At the r2SCAN meta-GGA level, tetragonal Mn₂NiPtSb₂ [P4̄m2, #115] shows a magnetic moment of 8.25 μB per formula unit.
According to r2SCAN meta-GGA, monoclinic Na₂AgRhO₄ [P2/m, #10] has a magnetic moment of 0.00 μB per formula unit.
According to r2SCAN+rVV10, trigonal HfZrCl₆ [P3̄1m, #162] has a magnetic moment of 0.00 μB per formula unit.
According to r2SCAN meta-GGA, rock salt CaTe [Fm3̄m, #225] has a magnetic moment of 0.00 μB per formula unit.
At the r2SCAN meta-GGA level, MnIn4SnS8 [R3m] shows a magnetic moment of 4.89 μB per formula unit.
According to r2SCAN meta-GGA, hexagonal LuNbO₃ [P6₃/mcm, #193] has a magnetic moment of 0.00 μB per formula unit.
According to r2SCAN meta-GGA, triclinic Pb₁₆AuZr₁₅O₄₈ [P1, #1] (remark: the magnetic order is undecided) has a magnetic moment of 1.00 μB per formula unit.
At the r2SCAN+U level, monoclinic Li₄CoTiO₆ [C2, #5] shows a magnetic moment of 0.00 μB per formula unit.
At the HSE12s level, tetragonal TiAu₃In₂ [P4/mmm, #123] (remark: another spin order may be lower) shows a magnetic moment of 1.21 μB per formula unit.
At the HSE06 hybrid DFT level, PbFCl-type LaOCl shows a magnetic moment of 0.00 μB per formula unit.
At the HSE06 hybrid DFT level, FeSb2O6 [P42/mnm] shows a magnetic moment of 0.00 μB per formula unit.
According to HSE06 hybrid DFT, cubic BaSrZnWO₆ [F4̄3m, #216] has a magnetic moment of 0.00 μB per formula unit.
At the HSE06 hybrid DFT level, rhombohedral KLuO₂ [R3̄m, #166] shows a magnetic moment of 0.00 μB per formula unit.
According to r2SCAN meta-GGA, rhombohedral Cu₃₁O₁₆ [R3̄m, #166] has a magnetic moment of 0.00 μB per formula unit.
According to DFT (PBEsol), tetragonal RbFe₂As₂ [I4/mmm, #139] (remark: other calculations of this phase find no net moment) has a magnetic moment of 1.58 μB per formula unit.
According to r2SCAN meta-GGA, hexagonal TiNbZn [P6₃/mmc, #194] has a magnetic moment of 0.00 μB per formula unit.